DFT results

[r²SCAN] HfTi₂AlN (Cmcm, no. 63): volume of the unit cell (20 atoms) = 294.8 Å³, volume per atom = 14.74 Å³
[HSEsol] BiTeI (P3m1): cell volume (3 atoms) = 112.6 Å³, volume per atom = 37.54 Å³
[PBEsol] Cd₂SnPbAs₂Sb₂ (P1, no. 1): volume of the unit cell = 254.1 Å³, number of formula units Z = 1
[PET-OMat-S (machine-learned potential)] RuCuAl (I4mm, no. 107): unit cell volume (Z = 2) = 79.35 Å³
[vdW-DF3-opt1] As2PS6 (P-31m): unit-cell volume = 181.6 Å³, number of atoms in the cell = 9
[r²SCAN+rVV10] Nb₃Si₂ (P4/mbm, no. 127): volume of the conventional unit cell = 157.8 Å³, number of formula units Z = 2
[r²SCAN+U] Li₃Zn₄Fe₃O₁₀ (Pm, no. 6): volume of the unit cell (Z = 1) = 226.8 Å³, volume per atom = 11.34 Å³
[r²SCAN+rVV10] NdBr₂Cl (Pm, no. 6): conventional cell volume (8 atoms) = 224.9 Å³
[r²SCAN] MgVAsO6 (Cm): volume of the unit cell (18 atoms) = 219.3 Å³
[SevenNet-l3i5 (machine-learned potential)] BaCa₃Ge₄O₁₂ (Pm, no. 6): volume of the unit cell = 226.3 Å³, number of formula units Z = 1
[MACE-MPA-0 (machine-learned potential)] LaGeGa (I4̄m2, no. 119): cell volume = 282.7 Å³, number of formula units Z = 4
[r²SCAN] Ba₂PtCuSb₂ (Amm2, no. 38): cell volume V = 355.9 Å³, number of formula units Z = 2
[HSE06] ScAgSSe (R3̄m, no. 166): unit cell volume (hexagonal axes, Z = 6) = 506.1 Å³
[HSE06] MnRh₂Al₃ (P4/mmm, no. 123): unit cell volume (6 atoms) = 81.97 Å³
[rev-vdW-DF2] mitrofanovite Pt₃Te₄: volume of the unit cell (hexagonal axes) = 501.5 Å³, number of atoms in the cell = 21
[r²SCAN+rVV10] Na4SnSb3 (Amm2): volume of the conventional unit cell = 413.0 Å³, number of atoms in the cell = 16
[PET-OMAD-S+D3(BJ) (machine-learned potential)] Ga₄SeS₃ (P3m1, no. 156): cell volume = 167.2 Å³, number of formula units Z = 1
[PBEsol] rock-salt NaF (Fm3̄m, no. 225): unit cell volume (8 atoms) = 99.41 Å³
[r²SCAN+U+rVV10] HgNi₂Br₆ (P3̄1m, no. 162): unit cell volume = 232.4 Å³, number of formula units Z = 1, volume per atom = 25.82 Å³
[PBEsol] SnC (P6₃mc, no. 186): unit cell volume = 191.2 Å³, number of atoms in the cell = 12
[OFR2] L12 Ni₃Si: volume of the unit cell (4 atoms) = 41.40 Å³
[PBEsol] Sr₂Ti₂O₅ (P4/mmm, no. 123): cell volume (9 atoms) = 115.0 Å³
[r²SCAN+rVV10] B₄As₃N (P4̄3m, no. 215): unit cell volume = 91.59 Å³, number of formula units Z = 1
[r²SCAN] Ba₂AcRhO₆ (C2/m, no. 12): volume of the unit cell = 324.0 Å³, number of atoms in the cell = 20